| formula | space group | functional | remark | magnetic moment [μB per formula unit] |
|---|---|---|---|---|
| C15 CsBi2 | - | r²SCAN+rVV10 | - | 0.00 |
| Ba2Zn4Mn2As2Te5 | I-4m2, #119 | HSE06 | - | 0.00 |
| murdochite-type Mg6MnO8 | - | r²SCAN | other calculations of this phase find no net moment | 3.0 |
| Ca3Sc2Ti3O12 | P1, #1 | r²SCAN | - | 0.00 |
| Cd2OF2 | P-3m1 | HSE06+D3 | - | 0.00 |
| SrBeSi2N4 | P-62c, #190 | r²SCAN | - | 0.00 |
| BeMn4Se3Te2 | Imm2, #44 | HSE06 | not the ground state | 20.00 |
| VSe5 | C2, #5 | r²SCAN+rVV10 | - | 0.00 |
| Mg3BiN | P63/mmc | r²SCAN | - | 0.00 |
| CaCoSb2 | P4/nmm, #129 | HSE06 | another spin order may be lower | 1.81 |
| CaIrO3 | Cmcm, #63 | OFR2 | other calculations of this phase find no net moment | 0.78 |
| NbCo3P2 | Pm, #6 | r²SCAN+rVV10 | - | 1.75 |
| LiMg2MnO4 | C2/m, #12 | PBE | - | 4.0 |
| Li2NiCuH6 | Fm-3m, #225 | r²SCAN | - | 0.00 |
| FeNi2O4 | Fd-3m | PBEsol | doubtful: two programs disagree under PBEsol | 0.00 |
| FeGeSi | Fmmm, #69 | revPBE | - | 0.00 |
| NpPtGa5 | P4/mmm, #123 | r²SCAN | - | 0.00 |
| Ti3RhCo8 | P2/m | r²SCAN | doubtful: two programs disagree under PBEsol; another spin order may be lower | 8.49 |
| Ca2LaRuO6 | P-1, #2 | WC | not the ground state | 3.0 |
| Cs4RhO4 | I4/m | sX-LDA | not the ground state | 3.00 |
| cubic LaH2 | - | r²SCAN+D3 | - | 0.00 |
| MnFePtNi5 | Pmmm, #47 | PBEsol | another spin order may be lower | 9.79 |
| Cr3N | P-6m2, #187 | WC | another spin order may be lower | 0.76 |
| KTiF2Cl2 | P4/mmm | r²SCAN | another spin order may be lower | 1.00 |